Computed values

Crystal, Symmetry, Case, Functional, Remark, Result, measured
Ga4AuPd2, C2/m, -, r2SCAN, -, average net Bader charge per Pd atom -0.70 e; average net Bader charge per Au atom -0.70 e; average net Bader charge per Ga atom 0.53 e, -
Mg2TeSe, I-42d, holes, HSE06 with spin–orbit coupling, -, 300 K Seebeck coefficient when doped to 1e+18 carriers per cubic centimeter 540 μV/K; 300 K Seebeck coefficient when doped to 1e+19 carriers per cubic centimeter 347 μV/K; 300 K Seebeck coefficient when doped to 1e+20 carriers per cubic centimeter 189 μV/K; 300 K Seebeck coefficient when doped to 1e+21 carriers per cubic centimeter 79 μV/K, -
Ru2Sr5N7, P-1, -, r2SCAN, -, mean atomic volume 17.3 Å^3/atom, -
MoVSc2O6, R3, at T = 300 K, r2SCAN+U, -, κL along a 14 W/m-K; b-axis lattice thermal conductivity 14 W/m-K; κL along c 14 W/m-K, -
Cu2Ga2Sr3O5Se2, I4/mmm, -, r2SCAN, doubtful: the gap is so narrow that the bands may be inverted, hole effective mass mh* harmonically averaged over directions 0.507 m_e, -
CdO, P6_3/mmc, "(0001) slab, thickness t = 4.7 Å", HSE12, -, theoretical Eg (direct) 2.240 eV, "bulk CdO (rocksalt, Fm-3m): smallest direct gap 2.3 eV (optical band gap)"
Sn2RbBr5, I4/mcm, -, r2SCAN, -, E_coh 2.90 eV atom⁻¹, -
NiCrSi, Pnma, "spiral order, spins rotating in 90° steps", r2SCAN, -, net magnetization 0.00 μB per atom, -
La2YO3, P-3m1, -, rSCAN, -, mean atomic volume 15.9 Å^3/atom, -
CoTaHf, Fmmm, -, r2SCAN, -, spectral width of the indefinite-permittivity range 0.00 eV; avg. Im ε_inter for λ from 800 to 2500 nm 56, -
InScBi2O6, R3, -, r2SCAN shifted to the HSE06 gap with spin–orbit coupling, -, "index of refraction at 589 nm for light polarized perpendicular to the c-axis 2.38; n (E ∥ c, λ = 589 nm) 2.29", -
AuAg6Sb, P-1, -, r2SCAN, -, theoretical band-gap energy (incl. SOC) 0.00 eV, -